Simulation summary

We ran DFT (r2SCAN) on hexagonal YAgO2 [P63/mmc] and found that its 298 K rms displacement ⟨u_c²⟩^(1/2) of silver atoms is 0.078 angstrom, its u_rms of Ag perpendicular to c at 298 K is 0.157 angstrom, its 298 K rms displacement ⟨u_c²⟩^(1/2) of yttrium atoms is 0.106 angstrom, its u_rms of Y perpendicular to c at 298 K is 0.068 angstrom, its 298 K rms displacement ⟨u_c²⟩^(1/2) of oxygen atoms is 0.083 angstrom and its u_rms of O perpendicular to c at 298 K is 0.089 angstrom.
We ran DFT (r2SCAN) on Ta2RuPtSn2 [I-42d] and found that its 298 K rms displacement ⟨u_c²⟩^(1/2) of tin atoms is 0.064 angstrom and its u_rms of Sn perpendicular to c at 298 K is 0.064 angstrom.
When double perovskite La2ZnTiO6 is calculated with DFT (r2SCAN), the La rms displacement from equilibrium along a, ⟨u_a²⟩^(1/2), at 298 K is 0.077 angstrom, the rms vibrational amplitude of La in the b direction at 298 K is 0.079 angstrom, the 298 K rms displacement ⟨u_c²⟩^(1/2) of lanthanum atoms is 0.076 angstrom, the Zn rms displacement from equilibrium along a, ⟨u_a²⟩^(1/2), at 298 K is 0.074 angstrom, the rms vibrational amplitude of Zn in the b direction at 298 K is 0.075 angstrom and the 298 K rms displacement ⟨u_c²⟩^(1/2) of zinc atoms is 0.076 angstrom.
We ran DFT (r2SCAN) on Ca3Ti2O7 [Cmc21] and found that its Ca rms displacement from equilibrium along a, ⟨u_a²⟩^(1/2), at 298 K is 0.075 angstrom, its rms vibrational amplitude of Ca in the b direction at 298 K is 0.090 angstrom, its 298 K rms displacement ⟨u_c²⟩^(1/2) of calcium atoms is 0.095 angstrom, its Ti rms displacement from equilibrium along a, ⟨u_a²⟩^(1/2), at 298 K is 0.071 angstrom, its rms vibrational amplitude of Ti in the b direction at 298 K is 0.066 angstrom and its 298 K rms displacement ⟨u_c²⟩^(1/2) of titanium atoms is 0.065 angstrom.
When tetragonal Na5Eu4Si4O16F [I-4] is calculated with DFT (r2SCAN), the 298 K rms displacement ⟨u_c²⟩^(1/2) of sodium atoms is 0.183 angstrom, the u_rms of Na perpendicular to c at 298 K is 0.120 angstrom, the 298 K rms displacement ⟨u_c²⟩^(1/2) of europium atoms is 0.074 angstrom, the u_rms of Eu perpendicular to c at 298 K is 0.070 angstrom, the 298 K rms displacement ⟨u_c²⟩^(1/2) of silicon atoms is 0.065 angstrom and the u_rms of Si perpendicular to c at 298 K is 0.073 angstrom.
We ran r2SCAN+rVV10 on hexagonal Rb2S2 [P-62m] and found that its 298 K rms displacement ⟨u_c²⟩^(1/2) of rubidium atoms is 0.171 angstrom, its u_rms of Rb perpendicular to c at 298 K is 0.154 angstrom, its 298 K rms displacement ⟨u_c²⟩^(1/2) of sulfur atoms is 0.149 angstrom and its u_rms of S perpendicular to c at 298 K is 0.161 angstrom.
When monoclinic Rb2LiCrI6 [C2/m] is calculated with r2SCAN+U+rVV10, the Rb rms displacement from equilibrium along a, ⟨u_a²⟩^(1/2), at 298 K is 0.244 angstrom, the rms vibrational amplitude of Rb in the b direction at 298 K is 0.218 angstrom, the 298 K rms displacement ⟨u_c²⟩^(1/2) of rubidium atoms is 0.236 angstrom, the Li rms displacement from equilibrium along a, ⟨u_a²⟩^(1/2), at 298 K is 0.205 angstrom, the rms vibrational amplitude of Li in the b direction at 298 K is 0.222 angstrom and the 298 K rms displacement ⟨u_c²⟩^(1/2) of lithium atoms is 0.179 angstrom.
When monoclinic KBiGeS4 [P21/c] is calculated with r2SCAN+rVV10, the K rms displacement from equilibrium along a, ⟨u_a²⟩^(1/2), at 298 K is 0.173 angstrom, the rms vibrational amplitude of K in the b direction at 298 K is 0.194 angstrom, the 298 K rms displacement ⟨u_c²⟩^(1/2) of potassium atoms is 0.136 angstrom, the Bi rms displacement from equilibrium along a, ⟨u_a²⟩^(1/2), at 298 K is 0.108 angstrom, the rms vibrational amplitude of Bi in the b direction at 298 K is 0.136 angstrom and the 298 K rms displacement ⟨u_c²⟩^(1/2) of bismuth atoms is 0.138 angstrom.
When monoclinic Sr2Hf3O8 [C2/m] is calculated with DFT (r2SCAN), the Sr rms displacement from equilibrium along a, ⟨u_a²⟩^(1/2), at 298 K is 0.075 angstrom, the rms vibrational amplitude of Sr in the b direction at 298 K is 0.080 angstrom, the 298 K rms displacement ⟨u_c²⟩^(1/2) of strontium atoms is 0.085 angstrom, the Hf rms displacement from equilibrium along a, ⟨u_a²⟩^(1/2), at 298 K is 0.075 angstrom, the rms vibrational amplitude of Hf in the b direction at 298 K is 0.065 angstrom and the 298 K rms displacement ⟨u_c²⟩^(1/2) of hafnium atoms is 0.063 angstrom.
We ran DFT (r2SCAN) on monoclinic RbLu(SO4)2 [P2/c] and found that its Rb rms displacement from equilibrium along a, ⟨u_a²⟩^(1/2), at 298 K is 0.117 angstrom, its rms vibrational amplitude of Rb in the b direction at 298 K is 0.123 angstrom, its 298 K rms displacement ⟨u_c²⟩^(1/2) of rubidium atoms is 0.161 angstrom, its Lu rms displacement from equilibrium along a, ⟨u_a²⟩^(1/2), at 298 K is 0.087 angstrom, its rms vibrational amplitude of Lu in the b direction at 298 K is 0.075 angstrom and its 298 K rms displacement ⟨u_c²⟩^(1/2) of lutetium atoms is 0.082 angstrom.
When orthorhombic YMnO3 [Pnma] is calculated with r2SCAN+U, the Y rms displacement from equilibrium along a, ⟨u_a²⟩^(1/2), at 298 K is 0.064 angstrom, the rms vibrational amplitude of Y in the b direction at 298 K is 0.070 angstrom, the 298 K rms displacement ⟨u_c²⟩^(1/2) of yttrium atoms is 0.069 angstrom, the Mn rms displacement from equilibrium along a, ⟨u_a²⟩^(1/2), at 298 K is 0.069 angstrom, the rms vibrational amplitude of Mn in the b direction at 298 K is 0.059 angstrom and the 298 K rms displacement ⟨u_c²⟩^(1/2) of manganese atoms is 0.060 angstrom.
We ran r2SCAN+U+rVV10 on monoclinic CrSiF6·4H2O [P21/c] and found that its Cr rms displacement from equilibrium along a, ⟨u_a²⟩^(1/2), at 298 K is 0.127 angstrom, its rms vibrational amplitude of Cr in the b direction at 298 K is 0.106 angstrom, its 298 K rms displacement ⟨u_c²⟩^(1/2) of chromium atoms is 0.117 angstrom, its H rms displacement from equilibrium along a, ⟨u_a²⟩^(1/2), at 298 K is 0.214 angstrom, its rms vibrational amplitude of H in the b direction at 298 K is 0.176 angstrom and its 298 K rms displacement ⟨u_c²⟩^(1/2) of hydrogen atoms is 0.189 angstrom.
When hexagonal KAgTe [P63/mmc] is calculated with r2SCAN+rVV10, the 298 K rms displacement ⟨u_c²⟩^(1/2) of potassium atoms is 0.136 angstrom, the u_rms of K perpendicular to c at 298 K is 0.150 angstrom, the 298 K rms displacement ⟨u_c²⟩^(1/2) of silver atoms is 0.178 angstrom, the u_rms of Ag perpendicular to c at 298 K is 0.125 angstrom, the 298 K rms displacement ⟨u_c²⟩^(1/2) of tellurium atoms is 0.167 angstrom and the u_rms of Te perpendicular to c at 298 K is 0.106 angstrom.
We ran r2SCAN+U on rhombohedral ZnNiFe4O8 [R3m] and found that its 298 K rms displacement ⟨u_c²⟩^(1/2) of zinc atoms is 0.076 angstrom, its u_rms of Zn perpendicular to c at 298 K is 0.073 angstrom, its 298 K rms displacement ⟨u_c²⟩^(1/2) of nickel atoms is 0.073 angstrom, its u_rms of Ni perpendicular to c at 298 K is 0.077 angstrom, its 298 K rms displacement ⟨u_c²⟩^(1/2) of iron atoms is 0.071 angstrom and its u_rms of Fe perpendicular to c at 298 K is 0.070 angstrom.
When SrAg2RuF8 [P2/m] is calculated with DFT (r2SCAN), the Ru rms displacement from equilibrium along a, ⟨u_a²⟩^(1/2), at 298 K is 0.097 angstrom, the rms vibrational amplitude of Ru in the b direction at 298 K is 0.084 angstrom, the 298 K rms displacement ⟨u_c²⟩^(1/2) of ruthenium atoms is 0.105 angstrom, the F rms displacement from equilibrium along a, ⟨u_a²⟩^(1/2), at 298 K is 0.141 angstrom, the rms vibrational amplitude of F in the b direction at 298 K is 0.127 angstrom and the 298 K rms displacement ⟨u_c²⟩^(1/2) of fluorine atoms is 0.135 angstrom.
We ran DFT (r2SCAN) on Ta3SiC [Cmcm] and found that its C rms displacement from equilibrium along a, ⟨u_a²⟩^(1/2), at 298 K is 0.060 angstrom, its rms vibrational amplitude of C in the b direction at 298 K is 0.060 angstrom and its 298 K rms displacement ⟨u_c²⟩^(1/2) of carbon atoms is 0.059 angstrom.
We ran DFT (r2SCAN) on stannite Cu2ZnSnS4 and found that its 298 K rms displacement ⟨u_c²⟩^(1/2) of copper atoms is 0.125 angstrom, its u_rms of Cu perpendicular to c at 298 K is 0.124 angstrom, its 298 K rms displacement ⟨u_c²⟩^(1/2) of zinc atoms is 0.108 angstrom, its u_rms of Zn perpendicular to c at 298 K is 0.106 angstrom, its 298 K rms displacement ⟨u_c²⟩^(1/2) of tin atoms is 0.090 angstrom and its u_rms of Sn perpendicular to c at 298 K is 0.091 angstrom.
We ran DFT (r2SCAN) on monoclinic Rb2(H3PO4)(SeO4) [Pc] and found that its P rms displacement from equilibrium along a, ⟨u_a²⟩^(1/2), at 298 K is 0.146 angstrom, its rms vibrational amplitude of P in the b direction at 298 K is 0.128 angstrom, its 298 K rms displacement ⟨u_c²⟩^(1/2) of phosphorus atoms is 0.141 angstrom, its Se rms displacement from equilibrium along a, ⟨u_a²⟩^(1/2), at 298 K is 0.137 angstrom, its rms vibrational amplitude of Se in the b direction at 298 K is 0.120 angstrom and its 298 K rms displacement ⟨u_c²⟩^(1/2) of selenium atoms is 0.136 angstrom.
We ran DFT (r2SCAN) on monoclinic BeSiAsP [Cc] and found that its As rms displacement from equilibrium along a, ⟨u_a²⟩^(1/2), at 298 K is 0.072 angstrom, its rms vibrational amplitude of As in the b direction at 298 K is 0.072 angstrom, its 298 K rms displacement ⟨u_c²⟩^(1/2) of arsenic atoms is 0.073 angstrom, its P rms displacement from equilibrium along a, ⟨u_a²⟩^(1/2), at 298 K is 0.073 angstrom, its rms vibrational amplitude of P in the b direction at 298 K is 0.073 angstrom and its 298 K rms displacement ⟨u_c²⟩^(1/2) of phosphorus atoms is 0.072 angstrom.
When orthorhombic SrMn6O11 [Cmc21] is calculated with r2SCAN+U, the O rms displacement from equilibrium along a, ⟨u_a²⟩^(1/2), at 298 K is 0.078 angstrom, the rms vibrational amplitude of O in the b direction at 298 K is 0.078 angstrom and the 298 K rms displacement ⟨u_c²⟩^(1/2) of oxygen atoms is 0.074 angstrom.
We ran DFT (r2SCAN) on CuF3 [R-3c] and found that its 298 K rms displacement ⟨u_c²⟩^(1/2) of copper atoms is 0.063 angstrom, its u_rms of Cu perpendicular to c at 298 K is 0.066 angstrom, its 298 K rms displacement ⟨u_c²⟩^(1/2) of fluorine atoms is 0.097 angstrom and its u_rms of F perpendicular to c at 298 K is 0.093 angstrom.
When La4O4Se3 [Amm2] is calculated with DFT (r2SCAN), the La rms displacement from equilibrium along a, ⟨u_a²⟩^(1/2), at 298 K is 0.079 angstrom, the rms vibrational amplitude of La in the b direction at 298 K is 0.071 angstrom, the 298 K rms displacement ⟨u_c²⟩^(1/2) of lanthanum atoms is 0.080 angstrom, the O rms displacement from equilibrium along a, ⟨u_a²⟩^(1/2), at 298 K is 0.085 angstrom, the rms vibrational amplitude of O in the b direction at 298 K is 0.080 angstrom and the 298 K rms displacement ⟨u_c²⟩^(1/2) of oxygen atoms is 0.097 angstrom.
When triclinic Rb4PbO4 [P-1] is calculated with DFT (r2SCAN), the Rb rms displacement from equilibrium along a, ⟨u_a²⟩^(1/2), at 298 K is 0.143 angstrom, the rms vibrational amplitude of Rb in the b direction at 298 K is 0.149 angstrom, the 298 K rms displacement ⟨u_c²⟩^(1/2) of rubidium atoms is 0.156 angstrom, the Pb rms displacement from equilibrium along a, ⟨u_a²⟩^(1/2), at 298 K is 0.106 angstrom, the rms vibrational amplitude of Pb in the b direction at 298 K is 0.109 angstrom and the 298 K rms displacement ⟨u_c²⟩^(1/2) of lead atoms is 0.114 angstrom.
When rhombohedral SrNi(SeO4)2 [R-3] is calculated with r2SCAN+U, the 298 K rms displacement ⟨u_c²⟩^(1/2) of oxygen atoms is 0.114 angstrom and the u_rms of O perpendicular to c at 298 K is 0.102 angstrom.
We ran DFT (r2SCAN) on apatite-type Ba5Os3O15Cl and found that its 298 K rms displacement ⟨u_c²⟩^(1/2) of oxygen atoms is 0.126 angstrom and its u_rms of O perpendicular to c at 298 K is 0.116 angstrom.
We ran DFT (r2SCAN) on Ga4TiO8 [C2/m] and found that its O rms displacement from equilibrium along a, ⟨u_a²⟩^(1/2), at 298 K is 0.076 angstrom, its rms vibrational amplitude of O in the b direction at 298 K is 0.067 angstrom and its 298 K rms displacement ⟨u_c²⟩^(1/2) of oxygen atoms is 0.077 angstrom.
We ran r2SCAN+U on MgGaVO4 [P4122] and found that its 298 K rms displacement ⟨u_c²⟩^(1/2) of magnesium atoms is 0.069 angstrom, its u_rms of Mg perpendicular to c at 298 K is 0.065 angstrom, its 298 K rms displacement ⟨u_c²⟩^(1/2) of gallium atoms is 0.059 angstrom, its u_rms of Ga perpendicular to c at 298 K is 0.058 angstrom, its 298 K rms displacement ⟨u_c²⟩^(1/2) of vanadium atoms is 0.056 angstrom and its u_rms of V perpendicular to c at 298 K is 0.057 angstrom.
When orthorhombic Tl4PbI6 [Pbam] is calculated with r2SCAN+rVV10, the Tl rms displacement from equilibrium along a, ⟨u_a²⟩^(1/2), at 298 K is 0.205 angstrom, the rms vibrational amplitude of Tl in the b direction at 298 K is 0.189 angstrom, the 298 K rms displacement ⟨u_c²⟩^(1/2) of thallium atoms is 0.185 angstrom, the Pb rms displacement from equilibrium along a, ⟨u_a²⟩^(1/2), at 298 K is 0.146 angstrom, the rms vibrational amplitude of Pb in the b direction at 298 K is 0.164 angstrom and the 298 K rms displacement ⟨u_c²⟩^(1/2) of lead atoms is 0.147 angstrom.
We ran DFT (r2SCAN) on Nd2MoO4(SeO3)2 [P-1] and found that its Nd rms displacement from equilibrium along a, ⟨u_a²⟩^(1/2), at 298 K is 0.076 angstrom, its rms vibrational amplitude of Nd in the b direction at 298 K is 0.072 angstrom, its 298 K rms displacement ⟨u_c²⟩^(1/2) of neodymium atoms is 0.076 angstrom, its Mo rms displacement from equilibrium along a, ⟨u_a²⟩^(1/2), at 298 K is 0.077 angstrom, its rms vibrational amplitude of Mo in the b direction at 298 K is 0.075 angstrom and its 298 K rms displacement ⟨u_c²⟩^(1/2) of molybdenum atoms is 0.091 angstrom.
We ran r2SCAN+U+rVV10 on rhombohedral CdMn3Br8 [R-3m] and found that its 298 K rms displacement ⟨u_c²⟩^(1/2) of cadmium atoms is 0.179 angstrom, its u_rms of Cd perpendicular to c at 298 K is 0.124 angstrom, its 298 K rms displacement ⟨u_c²⟩^(1/2) of manganese atoms is 0.165 angstrom, its u_rms of Mn perpendicular to c at 298 K is 0.124 angstrom, its 298 K rms displacement ⟨u_c²⟩^(1/2) of bromine atoms is 0.137 angstrom and its u_rms of Br perpendicular to c at 298 K is 0.130 angstrom.
We ran DFT (r2SCAN) on orthorhombic Pr2SiO4Te [Pbcm] and found that its O rms displacement from equilibrium along a, ⟨u_a²⟩^(1/2), at 298 K is 0.079 angstrom, its rms vibrational amplitude of O in the b direction at 298 K is 0.082 angstrom, its 298 K rms displacement ⟨u_c²⟩^(1/2) of oxygen atoms is 0.080 angstrom, its Te rms displacement from equilibrium along a, ⟨u_a²⟩^(1/2), at 298 K is 0.075 angstrom, its rms vibrational amplitude of Te in the b direction at 298 K is 0.097 angstrom and its 298 K rms displacement ⟨u_c²⟩^(1/2) of tellurium atoms is 0.087 angstrom.
We ran r2SCAN+U on melilite-type K2CoV2O7 and found that its 298 K rms displacement ⟨u_c²⟩^(1/2) of potassium atoms is 0.134 angstrom, its u_rms of K perpendicular to c at 298 K is 0.158 angstrom, its 298 K rms displacement ⟨u_c²⟩^(1/2) of cobalt atoms is 0.129 angstrom, its u_rms of Co perpendicular to c at 298 K is 0.097 angstrom, its 298 K rms displacement ⟨u_c²⟩^(1/2) of vanadium atoms is 0.105 angstrom and its u_rms of V perpendicular to c at 298 K is 0.096 angstrom.